DFT results

Crystal, Space group, System, observed, Method, Remark, Result
BaSrHgAs2, No. 36, -, -, r2SCAN meta-GGA, -, density 6.262 g/cm³; mean distance to the nearest neighbour 2.935 Å; lattice constant a 4.544 Å; lattice constant b 17.65 Å; lattice constant c 7.608 Å; mean distance from the As site to its first shell of neighbours 3.087 Å
MnAl2Cl8, No. 15, -, -, r²SCAN+U+rVV10, -, computed band gap 4.72 eV
Cs2I4O11, P21/c, -, -, r²SCAN shifted to the HSE06 gap, -, refractive index at long wavelengths 1.92; electronic permittivity 3.67; refractive index at 589 nm 1.97; birefringence at long wavelengths 0.043; birefringence at 589 nm 0.049; Abbe number 24
Ca5Au2N4, P4/ncc, -, -, r²SCAN shifted to the HSE06 gap, -, computed onset above band gap 0.04 eV; onset of direct absorption at 10 per μm 2.40 eV; direct absorption at 589 nm 4.8 per μm; efficiency of an ideal solar cell 0.5 μm thick by direct absorption 31.4 %
VMn3Co4, I4/mmm, -, -, r²SCAN+SOC, -, "orbital moments (spins along c, V) -0.018 μB; orbital moments (spins along c, Co) 0.040 μB; orbital moments (spins along a, V) -0.018 μB; orbital moments (spins along a, Co) 0.041 μB"
CsIrO2, No. 164, -, -, DFT (PBEsol), without LO-TO splitting, highest zone-center phonon frequency 485 cm⁻¹
BaCu4Sb2, No. 65, -, -, HSE06 hybrid DFT, without LO-TO splitting, highest zone-center phonon frequency 214 cm⁻¹
Ca4PdCu3, Pmm2, -, -, r2SCAN meta-GGA, -, field gradient Vzz (Pd) 4.70 ×10²¹ V/m²; field gradient's asymmetry (Pd) 0.68; quadrupole coupling size (Pd) 75.0 MHz; highest NQR line (Pd) 20.9 MHz
MgPdSn, No. 166, -, -, "r²SCAN, for the best-conducting or the mean polarisation", above a zero of ε1 at 3.03 eV that is too damped to count, energy of the lowest plasmon for the best-conducting or the mean polarisation 13.42 eV
TiPdSi2, No. 31, -, -, DFT (PBEsol), -, volume 14.1 Å³ per atom
MgPtAu2, P4/mmm, -, -, r2SCAN meta-GGA, -, mean Bader charge (Mg) 1.65 e; mean Bader charge (Pt) -0.68 e; mean Bader charge (Au) -0.49 e
TiCr2AlC2, P63/mmc, -, -, r2SCAN meta-GGA, -, net magnetic moment 0.00 μB per atom
Ag2ZnPtO4, No. 10, "temperature: 300, grain: 50", -, r2SCAN meta-GGA, -, lattice thermal conductivity along c at 300 K by the Boltzmann equation in r2SCAN 16.06 W/(m K); share of the lattice thermal conductivity in r2SCAN at 300 K that is left in grains of 50 nm 49 %
Nb2WO6, No. 136, -, -, r²SCAN+U, -, net magnetic moment 0.00 μB per atom
CuAg8Zn2, No. 12, -, -, r2SCAN meta-GGA, -, interband ε2 (3 eV) 3.9; interband ε2 (5 eV) 3.8
MnTaO4, No. 2, -, -, Boltzmann equation in r²SCAN, without scattering by spins, ratio of the best direction's lattice thermal conductivity to the worst's at 300 K by the Boltzmann equation in r2SCAN 2.11; lattice thermal conductivity in its worst direction at 300 K by the Boltzmann equation in r2SCAN 5.13 W/(m K); mean lattice thermal conductivity at 300 K by the Boltzmann equation in r2SCAN 8.18 W/(m K)
Ag2Au4Zn, No. 65, -, -, r2SCAN meta-GGA, -, computed band gap 0.00 eV
Ba3NbP4, No. 62, -, -, r²SCAN+rVV10, -, field gradient Vzz (Nb) 5.66 ×10²¹ V/m²; field gradient's asymmetry (Nb) 0.64; quadrupole coupling size (Nb) 43.8 MHz; highest NQR line (Nb) 7.06 MHz
LiRhF6, R-3, "(0001) surface, ending in half a plane of Li over 3 F", -, r2SCAN meta-GGA, -, moment within spheres of topmost atoms (Rh) 0.96 μB
BaB2S4, No. 167, -, -, r²SCAN+rVV10 and r²SCAN, -, strongest infrared line 863 cm-1; strongest infrared line's intensity 1438 km/mol; total infrared intensity 3112 km/mol; highest polar longitudinal frequency 951 cm-1
BaH2SiP4O14, No. 2, 300 K, -, r2SCAN meta-GGA, -, median speed (heat carriers along the best direction) 2.0 km/s; median lifetime (heat carriers along the best direction) 2.1 ps
GdI3, No. 148, -, -, r²SCAN+rVV10, -, "sizes of spin moments (with spin-orbit coupling, Gd) 6.98 μB"
GeC, P63/mmc, "-3.6% uniaxial strain along [0001], other dimensions held", -, DFT-LDA, -, lowest optical phonon at the zone centre (negative if imaginary) 28.88 cm⁻¹
mullite-type Al8O5(BO4)(BO3)3, -, -, -, r2SCAN meta-GGA, -, energy above hull 0.0 meV/atom; cohesive energy 6.57 eV/atom; density 2.96 g/cm³
Ga4Bi3Sb, No. 107, -, -, HSE06 hybrid DFT, -, density of states within about 0.2 eV of the Fermi level 0.180 states/eV per atom
SrNiRhAs2, No. 129, -, -, r2SCAN meta-GGA, -, colour CIELAB (L*) 77; colour CIELAB (a*) -1; colour CIELAB (b*) 17; colour CIELAB (C*) 17
Nb2C, P-3m1, electrons, -, r²SCAN+SOC, "The undoped crystal's own electrons and holes change the coefficient by 10 μV/K or more up to 10²¹ per cm³ at 300 K, up to 10²¹ at 600 K and up to 10²¹ at 900 K, and the second set's often at heavier doping and lower temperature too. Those values hang on the overlap, and on giving electrons and holes the same relaxation time. r2SCAN can close a real gap. HSE06 gives these bands no gap", Seebeck coefficient at 900 K (doping 1e+18 per cm³) -42 μV/K; Seebeck coefficient at 900 K (doping 1e+19 per cm³) -42 μV/K; Seebeck coefficient at 900 K (doping 1e+20 per cm³) -42 μV/K; Seebeck coefficient at 900 K (doping 1e+21 per cm³) -48 μV/K
hafnon (HfSiO4), -, H_i-P_Si complex, -, HSE06 hybrid DFT, the host may rearrange around P_Si–H_i(-6); some electrons of P_Si–H_i(-6) may be the host's own; P_Si–H_i(-6) may not be converged; some electrons of P_Si(-5) may be the host's own; P_Si(-5) may not be converged, binding energy (positive if they attract) (Fermi level at the conduction band's bottom) -0.17 eV
ScNiZn4, No. 51, -, -, r2SCAN meta-GGA, "metallic, and in good metals electrons carry most of the heat", bulk over shear modulus 2.65; longitudinal sound speed 4.77 km/s; transverse sound speed 2.39 km/s; mean sound speed 2.68 km/s; Debye temperature 323 K; minimum lattice thermal conductivity 0.87 W/(m K)
SrTiO3(100) surface, No. 99, "top layer a half layer of TiO2, then SrO", -, r2SCAN meta-GGA, -, computed gap at face 2.28 eV
Mg2TiO4, No. 74, -, "Mg2TiO4 (cubic, Fd-3m): density = 3520 kg/m³, or 3.52 g/cm³", HSE06 hybrid DFT, -, density 3.570 g/cm³; mean distance to the nearest neighbour 1.897 Å; lattice constant a 5.872 Å; lattice constant b 12.04 Å; lattice constant c 8.449 Å; mean distance from the Ti site to its 4 nearest neighbours 1.824 Å
PtSe(102) surface, No. 131, "top layer a half layer of Pt, then PtSe2, from the bulk band edges", -, HSE06 hybrid DFT, -, surface electron affinity 5.00 eV